Simulation summary

Q: What does r2SCAN+U give for SnPu<sub>2</sub>KCl<sub>8</sub> [P2/m]?
A: The number of electrons in occupied 5s states per Sn atom is 1.9, the normalized first moment of the occupied Sn 5s projected density of states about E<sub>F</sub> is -7.11 eV, the number of electrons in occupied 5p states per Sn atom is 1.1, the normalized first moment of the occupied Sn 5p projected density of states about E<sub>F</sub> is -6.10 eV, the number of electrons in occupied 3p states per Cl atom is 5.4 and the normalized first moment of the occupied Cl 3p projected density of states about E<sub>F</sub> is -5.12 eV.